Computed values

DFT (r2SCAN) predicts that trigonal Ru3VH3 (P3m1) has a volume of the unit cell of 59.29 Å³ and a number of atoms in the cell of 7. PET-OMat-S (machine-learned potential) predicts that monoclinic Au2CuBa4 (C2/m) has a volume of the unit cell (Z = 2) of 569.4 Å³.